Computed values

## Ba2Au4In2Al (I4/mmm)
r²SCAN results
colour CIELAB (L*): 80
colour CIELAB (a*): 5
colour CIELAB (b*): 6
colour CIELAB (C*): 8

## Ti3Ta3Pt2 intermetallic (R32, rhombohedral)
r²SCAN results
colour CIELAB (L*): 86
colour CIELAB (a*): -4
colour CIELAB (b*): 4
colour CIELAB (C*): 6

## Ba2MgZn4Sn3 (P-4m2)
r²SCAN results
colour CIELAB (L*): 79
colour CIELAB (a*): -1
colour CIELAB (b*): 0.00
colour CIELAB (C*): 1

## PTeZr (Immm, orthorhombic)
r²SCAN results
colour CIELAB (L*): 69
colour CIELAB (a*): 2
colour CIELAB (b*): -1
colour CIELAB (C*): 3

## calcium iridium silicide (Ca2IrSi2) (P4/mbm, tetragonal)
r²SCAN results
colour CIELAB (L*): 70
colour CIELAB (a*): -5
colour CIELAB (b*): 1
colour CIELAB (C*): 5

## Ag2BBaSe4 (I-42m, tetragonal)
r²SCAN results
colour CIELAB (L*): 45
colour CIELAB (a*): -2
colour CIELAB (b*): -14
colour CIELAB (C*): 14

## Rh3In2Ga intermetallic (Cmmm, orthorhombic)
r²SCAN results
colour CIELAB (L*): 75
colour CIELAB (a*): 0.00
colour CIELAB (b*): 1
colour CIELAB (C*): 1

## MnCo3C (Pm-3m)
r²SCAN results
colour CIELAB (L*): 78
colour CIELAB (a*): -2
colour CIELAB (b*): 3
colour CIELAB (C*): 3

## Ca3Ni2Si3 (Cmcm)
r²SCAN results
colour CIELAB (L*): 74
colour CIELAB (a*): -3
colour CIELAB (b*): 3
colour CIELAB (C*): 4

## LuRh4B4 (P42/nmc)
r²SCAN results
colour CIELAB (L*): 77
colour CIELAB (a*): 3
colour CIELAB (b*): -1
colour CIELAB (C*): 3

## Sr2MgGa4Al3 intermetallic (P-4m2, tetragonal)
r²SCAN results
colour CIELAB (L*): 81
colour CIELAB (a*): -3
colour CIELAB (b*): 0.00
colour CIELAB (C*): 3

## CrRu3Si2 (P4/mmm)
r²SCAN results
colour CIELAB (L*): 78
colour CIELAB (a*): 1
colour CIELAB (b*): 2
colour CIELAB (C*): 2